Computed values

When ThHf₂N₄ (Pnma, No. 62) is calculated with HSE06, the net moment per formula unit is 0.00 μB.

When Zr₄Sb₅ (P6₃/mcm, No. 193) is calculated with r2SCAN+rVV10, the magnetic moment is 0.00 μB/formula unit.

When SrFeGe (P21/m) is calculated with r2SCAN, the total magnetic moment per formula unit is 0.00 μB.

We ran r2SCAN+rVV10 on Bi₆Hf₉Te₁₆ (P3̄, No. 147) and found that its net moment per formula unit is 0.00 μB.

When LiV2O4 (R-3m) is calculated with r2SCAN+U, the total spin moment is 3.00 μB/formula unit.

When LaTiAl2O6 (I-42m) is calculated with r2SCAN (remark: another spin order may be lower), the magnetic moment per formula unit is 1.0 μB.

When Cs₄Co₂O₅ (C2/c, No. 15) is calculated with PBE+U, the magnetic moment is 0.00 μB/formula unit.

We ran EV93 on TaCrIr₆ (P4/mmm, No. 123) (remark: another spin order may be lower) and found that its total spin moment is 1.40 μB per formula unit.